DFT results

Compound & Space group & Case & Method & Remark & Result \\
\hline
trigonal Ni11GaGe6O24 & P-3m1 & u: 6.0, double counting: following, bands: r2scan, kelvin: 600, wavelength: 5000 & r²SCAN+DMFT at 600 K with U = 6 eV and no U on the anions & - & energy gap of the paramagnetic phase in the DMFT optical-response calculation 0.0 eV; reflectivity at 5000 nm (DMFT) 67 %; absorption coefficient at a wavelength of 5000 nm from dynamical mean-field theory 13.4 per μm; optical spectral weight ratio SW_DMFT/SW_band (0.5 eV cutoff) 15 %; DMFT-calculated solar-weighted absorptance of the optically smooth metal 85 %; visible light transmittance of a 10 nm metal film (DMFT) 92 % \\
Nb10C7 & C2/m & (10-1) surface & r²SCAN & - & surface energy γ 2.20 J/m² \\
TaSb2(10-1) [C2/m] deposited on Sr4As2O(001) [I4/mmm] & - & - & r²SCAN+rVV10 & - & shortest nearest-neighbor distance across the interface 2.66 angstrom; interfacial dipole 1.82 eV \\
rhombohedral Pt3Te2 & R32 & - & PBEsol + SOC & - & a-axis resistivity at 300 K 22 uOhm cm; c-axis resistivity at 300 K 24 uOhm cm \\
Cu2PuCl8 & P-1 & - & r²SCAN+U+rVV10 & - & magnetic polarization J 0.086 T \\
cubic Sr6Mg2N & Fm-3m & neutral interstitial strontium (Sr_i), vs. pure elements, 36 atoms/cell & GGA-PBEsol & - & E_f 2.03 eV \\
Li5IrO6 & C2/m & - & r²SCAN & - & ⟨V_Bader⟩(Li) 2.8 Å3; ⟨V_Bader⟩(Ir) 9.9 Å3; ⟨V_Bader⟩(O) 13.1 Å3 \\
Si(110) with a PtIn2 overlayer & - & - & r²SCAN with HSE06 band edges & this method failed its lab check & E_c − E_F at the interface 0.66 eV; E_F − E_v at the interface 0.46 eV \\
tetragonal V3Cr2 & I4/mmm & - & r²SCAN & - & shear elastic modulus 58 GPa; Young modulus 156 GPa \\
K0.5Ag0.5TaO3/Sr0.5Ca0.5Sn0.25Ti0.75O3 interface (substrate: K0.5Ag0.5TaO3(001)) & - & - & a dielectric-dependent hybrid + SOC & this method failed a lab check: barrier for electrons & CBO (Sr0.5Ca0.5Sn0.25Ti0.75O3 relative to K0.5Ag0.5TaO3) 0.0742 eV \\
rhombohedral Ag2TeCl6 & R-3 & - & r²SCAN+rVV10 & - & conduction-band effective mass 2.10 m_0 \\
tetragonal Mg2NiAg & P4/mmm & - & r²SCAN & - & Ni NQCC (absolute value) 3.13 MHz; highest pure quadrupole resonance frequency of nickel 1.56 MHz; silver electric field gradient (V_zz) 3.32 ×10²¹ V/m²; η_Q(Ag) 0.00 \\